DFT results

Calculations on Si2CGe (space group R3m) with DFT-PBEsol yield a unit cell volume (hexagonal axes, 12 atoms) of 188.3 Å³.
With SCAN+rVV10, we obtain for rhombohedral Bi2Te3 (space group R-3c, #167) a unit cell volume (hexagonal axes, 30 atoms) of 1125 Å³ and a volume per atom of 37.49 Å³.
With DFT (r2SCAN), we obtain for Sr3Mn2O8 (space group R-3m) a unit cell volume (hexagonal axes) of 537.0 Å³ and a number of formula units Z of 3.
Calculations on orthorhombic CoRhBi2 (space group Pmm2, #25) with r2SCAN+rVV10 yield a unit cell volume (Z = 1) of 90.60 Å³.
Calculations on rhombohedral Mn4GaGe3 (space group R3, #146) with DFT (r2SCAN) yield a unit cell volume (hexagonal axes, 24 atoms) of 347.0 Å³.
Calculations on tetragonal Ag3Pd (space group I4/mmm, #139) with hybrid DFT (HSE06) yield a unit cell volume of 135.4 Å³, a number of atoms in the cell of 8 and a volume per atom of 16.92 Å³.
With HSE06+D3(BJ), we obtain for rhombohedral NbSe2 (space group R-3m, #166) a unit cell volume (hexagonal axes) of 183.7 Å³ and a number of atoms in the cell of 9.
Calculations on AsGa3N4 (space group P3m1) with GFN1-xTB (tight binding) yield a unit cell volume of 106.9 Å³ and a number of atoms in the cell of 8.
Calculations on 3R-AgInO2 with DFT-PBE yield a unit cell volume (hexagonal axes, 12 atoms) of 184.0 Å³.
Calculations on rhombohedral CrFe5Pt (space group R3m, #160) with SevenNet-l3i5 (machine-learned potential) yield a unit cell volume (hexagonal axes) of 256.3 Å³ and a number of formula units Z of 3.
With SevenNet-0 (machine-learned potential), we obtain for orthorhombic PtFeNi6 (space group Cmmm, #65) a unit cell volume (Z = 4) of 368.5 Å³.
With DFT-PBEsol, we obtain for orthorhombic Sr6ZnGa (space group Cmmm, #65) a unit cell volume (16 atoms) of 632.8 Å³ and a volume per atom of 39.55 Å³.
With rev-vdW-DF2, we obtain for trigonal AuScAsCl (space group P3m1, #156) a unit cell volume (4 atoms) of 100.0 Å³.
With r2SCAN+rVV10, we obtain for Rb4RuO4 (space group C2/m) a unit cell volume of 370.4 Å³ and a number of atoms in the cell of 18.
Calculations on Cd4Se3S (space group P-43m) with DFT (r2SCAN) yield a unit cell volume of 224.1 Å³, a number of formula units Z of 1 and a volume per atom of 28.01 Å³.
Calculations on monoclinic InAl7P5As3 (space group Cm, #8) with GFN1-xTB (tight binding) yield a unit cell volume of 705.0 Å³ and a number of atoms in the cell of 32.
With DFT (r2SCAN), we obtain for trigonal CoSb2O6 (space group P-31m, #162) a unit cell volume of 103.9 Å³ and a number of atoms in the cell of 9.
Calculations on monoclinic HfWTa2Si4 (space group Pm, #6) with DFT-PBE yield a unit cell volume (Z = 1) of 125.0 Å³ and a volume per atom of 15.62 Å³.
Calculations on Pb4Sn4SeS5Te2 (space group Fmm2) with DFT-PBEsol yield a unit cell volume (64 atoms) of 1743 Å³.
With r2SCAN+rVV10, we obtain for monoclinic MnNb2Se6 (space group C2/m, #12) a unit cell volume (18 atoms) of 400.9 Å³.
With DFT-PBEsol, we obtain for trigonal Sn7Ge4Si (space group P3m1, #156) a unit cell volume (12 atoms) of 351.7 Å³ and a volume per atom of 29.31 Å³.
With DFT (r2SCAN), we obtain for Tm2Zn17 (space group R-3m) a unit cell volume (hexagonal axes, Z = 3) of 867.5 Å³.
With SevenNet-l3i5 (machine-learned potential), we obtain for hexagonal RhCo (space group P-6m2, #187) a unit cell volume (Z = 1) of 25.11 Å³ and a volume per atom of 12.55 Å³.
With DFT (r2SCAN), we obtain for CeRh3B (space group Pm-3m) a unit cell volume (Z = 1) of 74.50 Å³.
Calculations on tetragonal CuKrAt (space group P4/nmm, #129) with r2SCAN+D4 yield a unit cell volume of 213.3 Å³ and a number of formula units Z of 2.
Calculations on CuAl2-type Fe2B with rVV10 yield a unit cell volume of 108.5 Å³ and a number of atoms in the cell of 12.
With r2SCAN+rVV10, we obtain for hexagonal NaPtSb (space group P63/mmc, #194) a unit cell volume (Z = 2) of 114.9 Å³.
Calculations on NbTe4 (space group P4/mcc) with DFT-PBEsol yield a unit cell volume of 283.2 Å³, a number of formula units Z of 2 and a volume per atom of 28.32 Å³.
With DFT (r2SCAN), we obtain for Pt3FePdNi3 (space group P4mm) a unit cell volume of 105.9 Å³, a number of formula units Z of 1 and a volume per atom of 13.23 Å³.
Calculations on rhombohedral CdCN2 (space group R-3m, #166) with DFT (r2SCAN) yield a unit cell volume (hexagonal axes) of 159.7 Å³, a number of atoms in the cell of 12 and a volume per atom of 13.31 Å³.
Calculations on monoclinic PdNiGeSi (space group Pm, #6) with DFT-PBEsol yield a unit cell volume (Z = 2) of 111.3 Å³.
Calculations on Ca2MnRuO6 (space group P21/c) with DFT (r2SCAN) yield a unit cell volume (Z = 2) of 218.4 Å³.